Ba2GaF8 (P-1) was studied in DFT-HSE06, where its calculated band gap equals 0.00 eV.
Within GAM, Ti6IrCo (I4/mmm) (+6.75% shear, axes [110] and [001]) is found to have a calculated band gap of 0.00 eV.
Within DFT-HSE06, Ca2BiAt (R-3m) is found to have a calculated band gap of 1.29 eV.
BiMnSiO5 (C2/c) was studied in DFT-r2SCAN, where its calculated band gap equals 1.84 eV.